DFT results

crystal & symmetry & theory & result \\
\hline
parkerite-type Pd$_3$Bi$_2$Se$_2$ & - & RPBE & conventional cell volume (28 atoms) 657.9 Å³; volume per atom 23.50 Å³ \\
titanium niobium boride (Ti$_2$NbB$_2$) & P4/mbm, #127 & PET-MAD-S 1.6 (machine-learned potential) & conventional cell volume (Z = 2) 120.9 Å³ \\
lithium silver lutetium selenide (Li$_3$AgLu$_4$Se$_8$) & P$\bar{3}$m1, #164 & PET-OMat-S (machine-learned potential) & conventional cell volume (Z = 1) 366.1 Å³ \\
Cs2O & P42/mnm & PBEsol & conventional cell volume 207.3 Å³; number of atoms in the cell 6 \\
Ruddlesden–Popper Sr3Ti2O7 & I4/mmm & PBE & conventional cell volume 316.6 Å³; number of atoms in the cell 24 \\
silver bismuth bromide (Ag$_6$BiBr$_{12}$) & R$\bar{3}$, #148 & r2SCAN+rVV10 & conventional cell volume (hexagonal axes, Z = 3) 1860 Å³ \\
3R-MoSe$_2$ & R3m, #160 & rVV10 & conventional cell volume (hexagonal axes, Z = 3) 191.6 Å³ \\
SiSe & Pmna, #53 & r²SCAN & conventional cell volume (Z = 4) 222.8 Å³; volume per atom 27.85 Å³ \\
gadolinium nitride (GdN) & Fm$\bar{3}$m, #225 & BLYP & conventional cell volume (8 atoms) 128.5 Å³ \\
CaMgO4 & P21/c & SevenNet-l3i5 (machine-learned potential) & conventional cell volume (Z = 2) 137.2 Å³ \\
half-Heusler ZrPtSn & - & r²SCAN & conventional cell volume (Z = 4) 259.3 Å³; volume per atom 21.61 Å³ \\
NiAuSnBi intermetallic & P3m1, #156 & PBEsol & conventional cell volume 82.46 Å³; number of formula units Z 1 \\
gadolinium hafnium rhodium boride (Gd$_2$HfRh$_5$B$_2$) & P4/mbm, #127 & PBE+U & conventional cell volume 307.8 Å³; number of formula units Z 2 \\
Y$_2$ZnIn intermetallic & Fm$\bar{3}$m, #225 & r²SCAN & conventional cell volume (Z = 4) 395.5 Å³ \\
palladium platinum fluoride (PdPtF$_8$) & Imm2, #44 & r²SCAN & conventional cell volume 254.1 Å³; number of atoms in the cell 20; volume per atom 12.71 Å³ \\
cubic Hf3N4 & I-43d & PBE & conventional cell volume (Z = 4) 305.5 Å³ \\
MgAuGa intermetallic & P$\bar{6}$2m, #189 & r²SCAN & conventional cell volume 159.1 Å³; number of atoms in the cell 9 \\
Cr3Si-type Mo$_3$Al & - & CHGNet 0.3.0 (machine-learned potential) & conventional cell volume (8 atoms) 124.3 Å³ \\
Y$_2$PTe$_2$O & P$\bar{3}$m1, #164 & PBE & conventional cell volume (6 atoms) 129.3 Å³; volume per atom 21.56 Å³ \\
Mn(SO4)F & C2/c & r2SCAN+U & conventional cell volume 897.7 Å³; number of formula units Z 8 \\
calcium iridium nitride (CaIrN) & P4$_2$/mmc, #131 & r²SCAN & conventional cell volume (6 atoms) 99.36 Å³ \\
barium silver arsenide (Ba$_2$AgAs) & R$\bar{3}$m, #166 & PET-OMat-S+D3(BJ) (machine-learned potential) & conventional cell volume (hexagonal axes, 12 atoms) 469.5 Å³; volume per atom 39.13 Å³ \\
RuFeTe4 & P2/m & r²SCAN & conventional cell volume 133.2 Å³; number of atoms in the cell 6 \\
Mg3Zn5S5Se3 & P3m1 & PET-OMat-S+D3(BJ) (machine-learned potential) & conventional cell volume 347.1 Å³; number of formula units Z 1; volume per atom 21.69 Å³ \\
BaVO$_2$(AsO$_4$) & P2$_1$/c, #14 & r²SCAN & conventional cell volume (Z = 4) 523.1 Å³ \\
Sn3Si5 & R3 & PBE & conventional cell volume (hexagonal axes, 24 atoms) 549.9 Å³ \\
vanadium niobium oxide (VNbO$_4$) & P2$_1$, #4 & PBEsol & conventional cell volume (12 atoms) 129.6 Å³ \\
IrCu$_3$Al$_4$ intermetallic & Cmmm, #65 & r²SCAN & conventional cell volume 208.7 Å³; number of atoms in the cell 16 \\
NbTiMoCo & P4mm & PBEsol & conventional cell volume (Z = 1) 58.29 Å³ \\
SrLaAlO4 & I4mm & TPSS & conventional cell volume 178.7 Å³; number of formula units Z 2 \\
In3PAs2 & Imm2 & GFN1-xTB (tight binding) & conventional cell volume 330.2 Å³; number of formula units Z 2 \\
PdPt5Ag2 & Immm & PBEsol & conventional cell volume (16 atoms) 243.8 Å³; volume per atom 15.24 Å³ \\